Computed values

We ran MACE-MPA-0 (machine-learned potential) on ordered ZnS0.2Te0.1Se0.7 (space group P1, no. 1) (close dopant pair) (remark: doubtful: the cell, or its vacuum, may be too small for this result) and found that its interaction energy of the pair (negative for attraction) is -0.018 eV.

When TlYP2S6 (space group P2_1, no. 4) is calculated with r2SCAN meta-GGA, the energy above hull is 0.0 meV/atom, the cohesive energy is 4.01 eV/atom, the density is 3.78 g/cm³ and the formation energy with spin-orbit coupling is -0.922 eV/atom.